First-principles data

Crystal & Symmetry & System & Method & Remark & Static dielectric constant κ \\
\hline
LaNaOSe & P4/nmm & - & r²SCAN+D3(BJ)-ATM & - & 16.9 \\
Rb2KAg3Sb2 & R-3m & - & PBEsol & - & 14.8 \\
Bi$_3$O$_2$S$_3$ & I4/mmm & - & r²SCAN and r²SCAN+rVV10 & has imaginary modes & 99.5 \\
Na$_2$TaBiO$_6$ & R3 & (0001) plane strained biaxially by -1.6% & r2SCAN & - & 29.2 \\
Ba$_4$Nb$_2$O$_9$ & P6$_3$/m & - & r²SCANh & - & 17.4 \\